Calculated properties

We ran HSE06 hybrid DFT on the (001) surface plane of C12H6KN4O2S (P21/m, no. 11) (H termination above H and C, from the bulk band edges) and found that its surface ionization potential (IP) is 4.15 eV.
We ran r²SCAN+rVV10 on WTiMo2Te8 (Imm2) (+1.2% uniaxial strain along [010]) and found that its unit-cell parameter a is 3.577 angstrom, its b-axis length is 28.40 angstrom, its unit-cell edge length c is 6.235 angstrom, its density is 7.574 g/cm³, its average nearest-neighbor distance is 2.733 angstrom and its shortest Mo–neighbor distance in the first coordination shell is 2.730 angstrom.
When K2Bi2SnSe6 (P-31m, no. 162) is calculated with r²SCAN with spin–orbit coupling, the energy separation of the spin-split valence bands is 0.00 meV, the linear-in-k valence-band spin-splitting parameter is 0.00 eV Å, the spin-orbit-induced spin splitting in the conduction band is 0.00 meV and the conduction band spin splitting parameter αc is 0.00 eV Å.
When HfPd2 (I4/mmm) is calculated with MACE-MPA-0 (machine-learned potential) (remark: without LO-TO splitting), the highest phonon wavenumber at q = 0 (without LO–TO splitting) is 181 cm^-1.
We ran PET-OMat-S (machine-learned potential) on CsCrSe2 (R-3m, no. 166) and found that its G_VRH is 23.44 GPa, its VRH Young's modulus is 58.79 GPa, its C11 is 75.61 GPa, its C12 is 20.52 GPa, its C13 is 22.19 GPa and its C33 is 77.49 GPa.
We ran r2SCAN meta-GGA on PaCoAu (Cmcm, no. 63) and found that its CIE L* is 78, its a* coordinate in CIELAB color space is -1, its CIE b* is -1 and its C* (CIELAB color) is 1.
When ZnBr2 (I41/acd) is calculated with r²SCAN and r²SCAN+rVV10, the highest polar LO phonon frequency is 243 cm^-1.
We ran HSE06 with spin–orbit coupling on n-type conduction in Ga4TiO8 (C2/m, no. 12) and found that its thermoelectric power (TEP) at 300 K with doping of 1e+18 per cubic centimetre is -593 uV/K, its thermoelectric power (TEP) at 300 K with doping of 1e+19 per cubic centimetre is -398 uV/K, its thermoelectric power (TEP) at 300 K with doping of 1e+20 per cubic centimetre is -225 uV/K and its thermoelectric power (TEP) at 300 K with doping of 1e+21 per cubic centimetre is -82 uV/K.
We ran r2SCAN meta-GGA on Zr3Ta2O11 (C2, no. 5) and found that its net spin moment is 0.00 μB/atom.
When LiTcO4·3H2O (P63mc, no. 186) is calculated with r2SCAN meta-GGA (remark: signs depend on the cell's orientation), the second-order nonlinear coefficient d31 is 1.09 pm/V and the second-order nonlinear coefficient d33 is 0.30 pm/V.
We ran RPA, on RPBE's structures on the (100) surface plane of PdSe (P42/m, no. 84) (sites: 1) and found that its E_ads^RPA(CO) is -0.91 eV.
We ran r²SCAN with HSE06 band edges on Mg_i in alpha-Mg2V2O7 (in the growth that favours it most) (remark: further charges may be stable) and found that its defect formation energy of the +2 charge state for EF at the valence band edge is -4.05 eV, its defect formation energy of the +1 charge state for EF at the valence band edge is -1.35 eV and its defect formation energy of the 0 charge state for EF at the valence band edge is 2.13 eV.
When ZnCo2S4 (Fd-3m) is calculated with r2SCAN meta-GGA, the optical permittivity ε_opt is 12.0, the ε_ion is 0.82, the index of refraction is 3.47, the optical birefringence is 0.000, the sub-bandgap reflectance is 0.305 and the high-frequency polarizability α∞ is 20.6 Å³ per formula unit.
We ran r²SCAN+rVV10 on Ba5RhBr5 (C2/m) and found that its electric field gradient Vzz at Rh is 18.2 ×10²¹ V/m² and its electric field gradient asymmetry η at the rhodium nucleus is 0.20.
We ran r²SCAN+U on Sr3CuMnO6 (C2/c) and found that its convex hull distance ΔE_hull is 12 meV atom⁻¹ and its density is 5.46 g/cm³.
When Ti3NbGe2C2 (P3m1, no. 156) is calculated with r2SCAN meta-GGA, the Drude plasma energy ħΩ_p is 4.58 eV, the root-mean-square Fermi velocity is 4.85 ×10⁵ m/s, the electrical resistivity times electron MFP is 12.6 ×10⁻¹⁶ Ω m², the smallest principal plasma frequency is 3.38 eV, the largest intraband plasma frequency is 5.08 eV and the ρλ product along the best axis is 10.4 ×10⁻¹⁶ Ω m².